{"formula": "SnZrO4", "sg": "I41md", "xc": "PET-OMAD-S (machine-learned potential)", "mean linear thermal expansion coefficient at 300 K [10⁻⁶/K]": 3.533, "mean Grüneisen parameter at 300 K": 0.775, "heat capacity at constant pressure at 300 K [J/(mol K)]": 116.34, "entropy at 298.15 K [J/(mol K)]": 115.98}
{"formula": "Cu5Mg4Sc", "sg": "P4/mmm", "xc": "DFT-r2SCAN", "energy above hull [meV/atom]": 65, "cohesive energy [eV/atom]": 3.13, "states at Fermi level [per eV per atom]": 0.37, "unenhanced Sommerfeld coefficient [mJ/(mol K²)]": 8.8, "density [g/cm³]": 4.89}
{"formula": "FeIr2Ga4", "sg": "C2/m", "xc": "PBEsol+DMFT", "electronic heat capacity coefficient γ [mJ/(mol K²)]": 37.646}
{"formula": "InPtPdY", "sg": "P-6m2", "xc": "DFT-r2SCAN", "energy above hull [meV/atom]": 8, "cohesive energy [eV/atom]": 5.06, "states at Fermi level [per eV per atom]": 0.57, "unenhanced Sommerfeld coefficient [mJ/(mol K²)]": 5.40, "density [g/cm³]": 10.39, "formation energy with spin-orbit coupling [eV/atom]": -0.968}
{"formula": "NiAl3 with Zn on 3 of 8 Ni sites", "xc": "DFT-r2SCAN", "remark": "it fails the test of stability", "volume change on forming from the elements [%]": 1.13, "heat of formation [eV/atom]": -0.205, "energy above competing phases [eV/atom]": 0.053}
{"formula": "Y4Cu3Bi8", "sg": "P-4m2", "xc": "r2SCAN+rVV10", "energy above hull [meV/atom]": 68, "cohesive energy [eV/atom]": 3.88, "states at Fermi level [per eV per atom]": 0.31, "unenhanced Sommerfeld coefficient [mJ/(mol K²)]": 10.8, "density [g/cm³]": 9.60, "formation energy with spin-orbit coupling [eV/atom]": -0.524}
{"formula": "NiLa2O2", "sg": "I4/mmm", "xc": "PBEsol+DMFT", "remark": "doubtful: the cell's symmetry or starting geometry may have kept it from a lower structure", "electronic heat capacity coefficient γ [mJ/(mol K²)]": 40.815}
{"formula": "InPdRhY", "sg": "F-43m", "xc": "PBEsol+DMFT", "electronic heat capacity coefficient γ [mJ/(mol K²)]": 6.936}
{"formula": "PbTl3Sr4", "sg": "I4/mmm", "xc": "DFT-r2SCAN", "energy above hull [meV/atom]": 12, "cohesive energy [eV/atom]": 2.59, "states at Fermi level [per eV per atom]": 0.46, "unenhanced Sommerfeld coefficient [mJ/(mol K²)]": 8.64, "density [g/cm³]": 7.15, "formation energy with spin-orbit coupling [eV/atom]": -0.612}
{"formula": "Sn4AgFe", "sg": "I4/mcm", "xc": "DFT-r2SCAN", "energy above hull [meV/atom]": 176, "cohesive energy [eV/atom]": 3.25, "states at Fermi level [per eV per atom]": 0.30, "unenhanced Sommerfeld coefficient [mJ/(mol K²)]": 4.20, "density [g/cm³]": 8.15, "formation energy with spin-orbit coupling [eV/atom]": 0.180}
{"formula": "VTi2C3", "sg": "P-3m1", "case": "double counting: fixed, bands: r2scan, kelvin: 600", "xc": "r2SCAN+DMFT at 600 K with a fixed double counting", "magnetic ions' share of the states at the poorer edge of the gap by DMFT, taken as 0 if there is no gap or a wide band sets it [%]": 0.00, "electronic heat capacity coefficient by DMFT [mJ/(mol K²)]": 5.58}
{"formula": "Co2B", "sg": "I4/mcm", "case": "at 8 GPa", "xc": "PBEsol+DMFT", "electronic heat capacity coefficient γ [mJ/(mol K²)]": 31.20, "experiment": "Co2B (I4/mcm) at ambient pressure: Sommerfeld coefficient = 13.401 mJ/(mol K²)"}
{"formula": "Mo2CoGe", "sg": "F-43m", "xc": "PBEsol+DMFT", "electronic heat capacity coefficient γ [mJ/(mol K²)]": 18.888}
{"formula": "Ti2CaSrGe2O10", "sg": "P21", "xc": "DFT-r2SCAN", "isochoric heat capacity (50 K) [J/(mol K)]": 40, "isochoric heat capacity (100 K) [J/(mol K)]": 120, "isochoric heat capacity (200 K) [J/(mol K)]": 237, "isochoric heat capacity (298 K) [J/(mol K)]": 299, "isochoric heat capacity (600 K) [J/(mol K)]": 366, "isochoric heat capacity (1000 K) [J/(mol K)]": 387}
{"formula": "melt-quenched amorphous Ge44Sb14Te31Se11", "xc": "r2SCAN+rVV10", "remark": "a learned potential made the glass", "vibrational entropy at 300 K [k_B per atom]": 5.27, "zero-point energy [meV/atom]": 22.7}
{"formula": "Zn2FeTi", "sg": "F-43m", "case": "double counting: fixed, bands: r2scan, kelvin: 600", "xc": "r2SCAN+DMFT at 600 K with a fixed double counting", "magnetic ions' share of the states at the poorer edge of the gap by DMFT, taken as 0 if there is no gap or a wide band sets it [%]": 0.00, "electronic heat capacity coefficient by DMFT [mJ/(mol K²)]": 18.8}
{"formula": "disodium tellurate (Na2TeO4)", "sg": "Pbcn", "xc": "DFT-r2SCAN", "vibrational entropy (50 K) [J/(mol K)]": 9.8, "vibrational entropy (100 K) [J/(mol K)]": 37.1, "vibrational entropy (200 K) [J/(mol K)]": 95.2, "vibrational entropy (298 K) [J/(mol K)]": 143.5, "vibrational entropy (600 K) [J/(mol K)]": 249.2, "vibrational entropy (1000 K) [J/(mol K)]": 333.9}
{"formula": "Zr2Ru5GaB2", "sg": "P4/mbm", "xc": "DFT-r2SCAN", "energy above hull [meV/atom]": 0.0, "cohesive energy [eV/atom]": 6.49, "states at Fermi level [per eV per atom]": 0.58, "unenhanced Sommerfeld coefficient [mJ/(mol K²)]": 13.7, "density [g/cm³]": 9.71}
{"formula": "LaNiAuAl5", "sg": "Imm2", "xc": "DFT-r2SCAN", "energy above hull [meV/atom]": 56, "cohesive energy [eV/atom]": 4.34, "states at Fermi level [per eV per atom]": 0.29, "unenhanced Sommerfeld coefficient [mJ/(mol K²)]": 5.44, "density [g/cm³]": 6.05, "formation energy with spin-orbit coupling [eV/atom]": -0.611}
{"formula": "bulk PtPb", "xc": "DFT-r2SCAN", "volume change on forming from the elements [%]": -3.88, "heat of formation [kJ/mol]": -59.0, "energy above competing phases [kJ/mol]": -30, "Young's modulus [GPa]": 92.3, "bulk modulus [GPa]": 107, "shear modulus [GPa]": 34}
{"formula": "NiIn2Co5", "sg": "R3m", "case": "-1% equibiaxial strain in (10-10)", "xc": "PBEsol+DMFT", "electronic heat capacity coefficient γ [mJ/(mol K²)]": 144.40}
{"formula": "Sc2Ca2Si2O", "sg": "I4/mmm", "xc": "DFT-r2SCAN", "vibrational entropy (50 K) [J/(mol K)]": 8.4, "vibrational entropy (100 K) [J/(mol K)]": 43.4, "vibrational entropy (200 K) [J/(mol K)]": 121.1, "vibrational entropy (298 K) [J/(mol K)]": 179.9, "vibrational entropy (600 K) [J/(mol K)]": 294.0, "vibrational entropy (1000 K) [J/(mol K)]": 381.5}
{"formula": "RhCaGeSi2", "sg": "I4mm", "xc": "PBEsol+DMFT", "electronic heat capacity coefficient γ [mJ/(mol K²)]": 4.570}
{"formula": "Al2Zn5Ag4", "sg": "P2/m", "xc": "DFT-r2SCAN", "energy above hull [meV/atom]": 70, "cohesive energy [eV/atom]": 2.34, "states at Fermi level [per eV per atom]": 0.22, "unenhanced Sommerfeld coefficient [mJ/(mol K²)]": 5.8, "density [g/cm³]": 7.72}